Simulation summary

F-43m BN (110) grown on F-43m GaAs (110) by r2SCAN+rVV10 with HSE06 band edges => valence offset (film less substrate) -2.74 eV, conduction offset (film less substrate) 1.74 eV
Cmc2<sub>1</sub> Rb<sub>2</sub>S<sub>3</sub> (100) grown on I-42d CuAlTe<sub>2</sub> (110) by r2SCAN+rVV10 with HSE06 band edges => valence offset (film less substrate) -1.19 eV, conduction offset (film less substrate) -0.903 eV
R-3m TlBiTe<sub>2</sub> (0001) grown on R-3c Al<sub>2</sub>O<sub>3</sub> (01-12), fit 3 by r2SCAN+rVV10 with HSE06 band edges => valence offset (film less substrate) 3.47 eV, conduction offset (film less substrate) -4.53 eV
Fd-3m Si (100) grown on Cc Cu<sub>2</sub>SiS<sub>3</sub> (010) by r2SCAN+rVV10 with HSE06 band edges => valence offset (film less substrate) 0.63 eV, conduction offset (film less substrate) -0.76 eV
C2/c Bi<sub>2</sub>Se<sub>3</sub>O<sub>10</sub> (100) grown on C2/m As<sub>2</sub>Te<sub>3</sub> (001) by r2SCAN+rVV10 with HSE06 band edges => valence offset (film less substrate) -3.74 eV, conduction offset (film less substrate) 0.284 eV
P-3m1 La2O3(01-11) on R-3m NaErS2(0001), fit 2 by r2SCAN+rVV10 with HSE06 band edges (remark: 4f levels left out) => valence offset (film less substrate) -1.94 eV, conduction offset (film less substrate) 0.201 eV
Pnma Sb2S3(100) on R-3m Bi2Te3(0001) by r2SCAN+rVV10 with HSE06 band edges => valence offset (film less substrate) -0.325 eV, conduction offset (film less substrate) 1.20 eV
F-43m GaAs (110) grown on R-3m KBiS<sub>2</sub> (10-14) by r2SCAN+rVV10 with HSE06 band edges => valence offset (film less substrate) 1.48 eV, conduction offset (film less substrate) 1.10 eV
C2/m In<sub>2</sub>Si<sub>2</sub>O<sub>7</sub> (110) grown on Fm-3m CaF<sub>2</sub> (111) by r2SCAN+rVV10 with HSE06 band edges => valence offset (film less substrate) 1.75 eV, conduction offset (film less substrate) -2.96 eV
P3m1 CuScS<sub>2</sub> (11-20) grown on P4<sub>2</sub>/mnm TiO<sub>2</sub> (110) by r2SCAN+rVV10 with HSE06 band edges => valence offset (film less substrate) 2.59 eV, conduction offset (film less substrate) 1.07 eV
I4<sub>1</sub>/amd TiO<sub>2</sub> (112) grown on R-3 MnTiO<sub>3</sub> (01-12) by r2SCAN+rVV10 with HSE06 band edges => valence offset (film less substrate) -1.51 eV, conduction offset (film less substrate) -1.28 eV
R-3m RbDyO<sub>2</sub> (10-14) grown on F-43m ZnS (110) by r2SCAN+rVV10 with HSE06 band edges (remark: 4f levels left out) => valence offset (film less substrate) -0.684 eV, conduction offset (film less substrate) 0.949 eV
Fm-3m PbF<sub>2</sub> (110) grown on F-43m CdSe (110) by r2SCAN+rVV10 with HSE06 band edges => valence offset (film less substrate) -1.88 eV, conduction offset (film less substrate) 2.16 eV
Fm-3m CdF<sub>2</sub> (110) grown on P-43m Cu<sub>3</sub>NbSe<sub>4</sub> (110) by r2SCAN+rVV10 with HSE06 band edges => valence offset (film less substrate) -4.05 eV, conduction offset (film less substrate) -0.971 eV
P6<sub>3</sub>/mmc AgAlO<sub>2</sub> (11-20) grown on Pmc2<sub>1</sub> ScAlN<sub>2</sub> (100) [wurtzite (11-20)] by r2SCAN+rVV10 with HSE06 band edges => valence offset (film less substrate) -0.76 eV, conduction offset (film less substrate) -2.10 eV
I4/mmm Cs<sub>2</sub>HgO<sub>2</sub> (101) grown on Fm-3m CaF<sub>2</sub> (111) by r2SCAN+rVV10 with HSE06 band edges => valence offset (film less substrate) 5.14 eV, conduction offset (film less substrate) -0.95 eV